{"formula": "monoclinic MnO6Pd3", "sg": "P2/m", "xc": "r²SCAN+U", "density [g/cm³]": 7.23, "energy above competing phases [meV/atom]": 11, "states at Fermi level [per eV per atom]": 0.11}
{"formula": "monoclinic AuNiY", "sg": "C2/m", "xc": "r²SCAN", "bulk modulus [GPa]": 111}
{"formula": "monoclinic F8Li2Ni3", "sg": "C2/m", "xc": "r²SCAN+U", "density [g/cm³]": 3.92, "energy above competing phases [meV/atom]": 41}
{"formula": "orthorhombic Cl3OP", "sg": "Pmn2_1", "case": "under 3 GPa pressure", "xc": "B3LYP", "onset of strong absorption (10 per μm) [eV]": 7.074, "reflectance at 589 nm [%]": 6.834, "refractive index at 589 nm": 1.708, "extinction coefficient at 589 nm": 0.000, "refractive index at 193 nm": 1.979, "extinction coefficient at 193 nm": 0.000}
{"formula": "LaNi2Si", "sg": "R-3m", "xc": "r²SCAN", "bulk modulus [GPa]": 109}
{"formula": "Ni(OH)2", "sg": "P-3m1", "measured": "bulk modulus 88 GPa", "xc": "r²SCAN+U+rVV10", "bulk modulus [GPa]": 73}
{"formula": "triclinic FrCmCl4", "sg": "P-1", "case": "temp. 300 K", "xc": "r²SCAN+rVV10", "frequency below which heat is carried (50%) [cm-1]": 20, "frequency below which heat is carried (90%) [cm-1]": 71}
{"formula": "rhombohedral Mg2SeTe", "sg": "R-3m", "xc": "MVS", "calculated smallest direct gap [eV]": 2.440}